Calculated properties

DFT-r2SCAN gives Ga3AlN2Sb2 (No. 8) (remark: without LO-TO splitting) a highest Γ-point phonon frequency of 907 cm⁻¹.

DFT-PBEsol predicts that Nb2O5 (C2/m) (remark: without LO-TO splitting) has a highest Γ-point phonon frequency of 950 cm⁻¹. In experiments on it, the highest zone-centre phonon is 995 cm⁻¹ (N, 298 K).

DFT-r2SCAN predicts that La2GaGe2 (No. 12) has an average Bader charge of La of 1.40 e, an average Bader charge of Ga of -0.45 e and an average Bader charge of Ge of -1.17 e.

HSE06 with spin–orbit coupling predicts that positive charge carriers (holes) in Sr2CaSnSe4 (No. 10) has a max. power factor/τ (T = 300 K) of 8.8 ×10¹⁰ W/(m K² s), a max. power factor/τ (T = 600 K) of 23 ×10¹⁰ W/(m K² s) and a max. power factor/τ (T = 900 K) of 32 ×10¹⁰ W/(m K² s).

DFT-r2SCAN predicts that Li3Mn2NpSe6 (No. 12) has a spontaneous magnetization of 0.56 T and a spin polarization at the Fermi level of 100 %.

HSE06+D3 gives IrSF (No. 156) (at 6 gigapascals) a theoretical minimum direct band gap of 3.191 eV.

DFT-r2SCAN predicts that a (001)-oriented surface of Cu2GaAlSe2S2 (No. 5) (outermost layer CuAlS2, subsurface CuGaSe2, from the bulk band edges) has an E_vac − E_VBM of 5.4 eV.

r2SCAN+rVV10 gives Cs5Sb2Br2 (No. 64) a smallest antimony–antimony separation d_min of 2.78 Å and a dNN(Cs–Br) of 3.63 Å.